Computed values

Compound & Space group & Case & Method & Remark & Result \\
\hline
Sn$_3$MnK$_2$O$_8$ & R3m & - & HSE06 & - & sizes of the largest moments within atomic spheres (Mn) 4.18 μB \\
amorphous Sn55Ga25Si20 oxide & - & - & r2SCAN+rVV10 & a learned potential made the glass & density 5.502 g/cm³; Young's modulus 120.508 GPa; mean coordination of the cations 5.234; mean bond length 1.967 Å; formation energy -2.024 eV/atom \\
lambda-neodymium borate (101) & - & terminated by 2 O, with Nd beneath, from the bulk band edges & HSE06 & 4f levels left out & surface ionization energy 6.74 eV \\
Ta$_7$BiO$_{19}$ & P$\bar{6}$c2 & Ti$_{\mathrm{Ta}}$ center, Wyckoff position 12l (0.03, 0.33, 0.16) & r2SCAN with HSE06 band edges & - & emission width at 300 K (electron capture at charge 0) 0.70 eV \\
Ga$_2$NbTa$_2$ (100) & P4/mbm & 10.3-Å-thick slab & r2SCAN & - & density of states within about 0.2 eV of the Fermi level 0.648 states/eV per atom \\
C & Fd-3m & B on C's site next to S on C's site & HSE06 & - & transition level above valence band (+1/0) 3.80 eV; transition level below conduction band (+1/0) 1.51 eV; transition level above valence band (0/-1) 4.80 eV; transition level below conduction band (0/-1) 0.50 eV \\
GaAl$_2$MoSc$_2$ & C2/m & strained +3.6% in shear between [010] and [100] & PBEsol & - & calculated band gap 0.00 eV \\
amorphous 74ZnO·19SnO$_2$·7GeO$_2$ & - & - & r2SCAN with HSE06's shift & a learned potential made the glass & refractive index at 633 nm 2.034 \\
Ru$_2$Si & Fm$\bar{3}$m & at a pressure of 8 GPa & CHGNet 0.3.0 (machine-learned potential) & - & volume 14.7 Å³/atom \\
PtPdRhSc & Pmmm & - & r2SCAN & - & electrons per atom (filled shells, Pt 5d) 9.0; band centre from the Fermi level (filled shells, Pt 5d) -3.37 eV \\
Bi2OF4 & P-1 & - & r2SCAN+rVV10 & - & formation energy -2.37 eV/atom \\
amorphous GeO2 & - & Ti on Ge's site, mean over sites, Fermi level at the valence band's top, against ω-Ti and Ge & r2SCAN & the same calculation in HSE06 failed its lab check; a learned potential made the glass; only 2 of 6 sites gave a value & formation energy (charge -1) 0.02 eV \\
dithallium selenide (Tl$_2$Se) & P$\bar{3}$m1 & - & r2SCAN & - & bulk modulus 17 GPa \\
Co2AuCu & P4/mmm & - & HSE06 & without LO-TO splitting & highest zone-center phonon 233 cm-1 \\
GaN/In$_{0.0625}$Al$_{0.6875}$Ga$_{0.25}$N interface (substrate: GaN(0001)) & - & - & HSE06+SOC & - & electron barrier from the first layer into the second 0.610 eV; calculated first layer's gap 3.223 eV; calculated second layer's gap 4.213 eV \\
Th$_3$AsN$_3$ & R$\bar{3}$ & - & r2SCAN & - & formation energy -1.82 eV/atom \\
Au$_3$La$_2$Ca & P4/mmm & - & r2SCAN & - & unscreened plasma energy of free electrons 4.75 eV; least unscreened plasma energy over polarisations 3.93 eV; lowest plasmon 11.63 eV; plasmonic quality −ε1/ε2 at 633 nm 0.67; sunlight absorbed by an opaque piece 36 %; daylight through a 10 nm film 44 % \\
Ni$_7$GdO$_{12}$ & Im$\bar{3}$ & - & r2SCAN+U & - & plasma frequency 2.58 eV; rms Fermi velocity 3.88 ×10⁵ m/s; resistivity times mean free path 31.4 ×10⁻¹⁶ Ω m²; spin polarisation of current 100 % \\
orthorhombic strontium bismuth niobium oxide & - & - & r2SCAN & - & powder d 7.24 pm/V; largest d with pump and harmonic polarised alike 11.6 pm/V; Miller ratio 0.083 pm/V \\
SrBa$_3$C$_6$ & P2$_1$ & - & r2SCAN+rVV10 & - & shear modulus 17 GPa; Young's modulus 45 GPa \\
C$_{16}$H$_{24}$CdN$_8$O$_8$ & P$\bar{1}$ & - & HSE06 & - & calculated band gap 3.96 eV \\
CoPt5Bi & P4/mmm & - & r2SCAN+SOC & - & orbital moments (spins along c, Co) 0.030 μB \\
AlMn$_3$Mg$_2$S$_8$ & C2/m & - & r2SCAN & - & log moment slope with log volume 0.39; hydrostatic bulk modulus 76.5 GPa \\
BiScCa & I4/mmm & - & r2SCAN+rVV10 & - & permittivity at 633 nm (ε1) 9.9; permittivity at 633 nm (ε2) 4.7 \\
Au$_3$Sr$_2$Si & Cm & - & r2SCAN & - & density 9.29 g/cm³; energy above competing phases 34 meV/atom; cohesive energy 3.81 eV/atom; states at Fermi level 0.48 per eV per atom \\
GaSb/In0.25Al0.75P0.4375Sb0.5625 on GaSb(110) & - & - & HSE06+SOC & - & electron barrier from the first layer into the second 0.197 eV; hole barrier from the first layer into the second 0.544 eV; calculated first layer's gap 0.593 eV; calculated second layer's gap 1.335 eV \\
amorphous Co70B15Fe10Zr5 & - & - & r2SCAN & a learned potential made the glass & density 8.21 g/cm³ \\
rhombohedral YOF(0001) covered by cubic PbSe(111) & - & - & r2SCAN+rVV10 with HSE06 band edges & - & valence offset (film less substrate) 3.53 eV \\
Ga$_2$ZnSr (001) & Cmcm & 10.1-Å-thick slab & PBEsol & - & density of states within about 0.2 eV of the Fermi level 0.655 states/eV per atom \\
Ra$_2$RbIO$_6$ & R$\bar{3}$ & - & r2SCAN & - & electron mass (in the ab plane) 0.47 m_e; electron mass (along c) 0.49 m_e \\
Mo$_5$W$_4$Zr & P4/mmm & - & r2SCAN & - & unscreened plasma energy of free electrons 5.36 eV; least unscreened plasma energy over polarisations 4.33 eV; lowest plasmon 15.21 eV; plasmonic quality −ε1/ε2 at 633 nm 0.20; sunlight absorbed by an opaque piece 35 %; daylight through a 10 nm film 18 % \\
Sn$_4$PbZnNa$_2$ & Cc & - & r2SCAN & - & density 5.68 g/cm³; cohesive energy 2.57 eV/atom \\